When tetragonal Ba2TiNbO6 (No. 123) is calculated with vdW-DF-cx, the volume of the conventional unit cell is 132.3 Å³, the number of atoms in the cell is 10 and the volume per atom is 13.23 Å³.

When monoclinic GeNb2O7 (No. 8) is calculated with r2SCAN+rVV10, the volume of the conventional unit cell (Z = 6) is 777.0 Å³.

When GePb3C3Sn (Amm2) is calculated with PET-OMat-S (machine-learned potential), the volume of the conventional unit cell (Z = 2) is 347.2 Å³ and the volume per atom is 21.70 Å³.

When hexagonal Ni2B (No. 194) is calculated with r²SCAN, the volume of the conventional unit cell (Z = 2) is 54.49 Å³.